Computed values

Rh₃Cu₅ (I4̄m2) by PET-OMat-S (machine-learned potential) → cell volume 204.5 Å³, number of atoms in the cell 16
K4Pd2PoSe2S (Cm) by vdW-DF-cx → volume of the conventional unit cell 555.0 Å³, number of atoms in the cell 20, volume per atom 27.75 Å³
TlCO₂H (Pnna) by GGA-PBEsol → cell volume V (20 atoms) 314.7 Å³, volume per atom 15.73 Å³
WB₂ (R3̄m) by r²SCAN → conventional cell volume (hexagonal axes, Z = 3) 85.86 Å³
NbCu (P6₃/mmc) by PW91 → conventional cell volume 67.15 Å³, number of atoms in the cell 4
CsCa₃SiAs (P4/nmm) by r²SCAN → unit cell volume 405.2 Å³, number of formula units Z 2
FeCu₂ (P2₁/m) by SevenNet-l3i5 (machine-learned potential) (remark: not the ground state) → unit cell volume (Z = 2) 70.60 Å³
SiTe (Cmc2₁) by r²SCAN+D4 → unit-cell volume 231.5 Å³, number of formula units Z 4